Simulation summary

| crystal | space group | method | volume of the conventional unit cell [Å³] | number of atoms in the cell |
|---|---|---|---|---|
| Li9Sn2Si | P-3m1, trigonal | DFT (r2SCAN) | 403.7 | 24 |